WGe2 (I4/mmm); PBEsol; volume of the unit cell (Z = 2): 89.58 Å³
VTi3CN3 (P4mm); r2SCAN; cell volume: 75.29 Å³; number of formula units Z: 1; volume per atom: 9.411 Å³
Pd6Y2Si (R-3m); PET-MAD-S 1.6 (machine-learned potential); cell volume (hexagonal axes, Z = 3): 473.6 Å³
Heusler SnRu2Hf (Fm-3m); r2SCAN; unit-cell volume (Z = 4): 262.5 Å³
SnGe3Se8 (P-4); PET-MAD-S 1.6 (machine-learned potential); unit cell volume: 347.3 Å³; number of formula units Z: 1
InGeP (P63mc); r2SCAN (remark: doubtful); unit cell volume: 131.5 Å³; number of formula units Z: 2; volume per atom: 21.92 Å³
In10Si2O19 (Cmc21); HSE06; unit cell volume: 1877 Å³; number of formula units Z: 4
hcp Nb (P63/mmc); PBEsol; volume of the conventional unit cell (2 atoms): 35.91 Å³
alpha-V2O5; r2SCAN; volume of the conventional unit cell (14 atoms): 178.4 Å³; volume per atom: 12.74 Å³
Mg3Pt5 (Cmmm); r2SCAN; unit-cell volume (Z = 2): 245.4 Å³
Cu3Y2Si (Pmm2); r2SCAN; cell volume V: 110.2 Å³; number of atoms in the cell: 6; volume per atom: 18.37 Å³
Au; PBEsol; unit cell volume (4 atoms): 67.91 Å³; volume per atom: 16.98 Å³
AgAlKFrCl6 (F-43m); SCAN; unit cell volume (Z = 4): 1039 Å³
SiPb (I-4m2); PBEsol; unit cell volume (Z = 2): 98.15 Å³; volume per atom: 24.54 Å³
NaTl-type ZnLi (Fd-3m); PBE; cell volume: 234.7 Å³; number of formula units Z: 8
ferroelectric NbLiO3; SCAN; volume of the conventional unit cell (hexagonal axes): 315.6 Å³; number of formula units Z: 6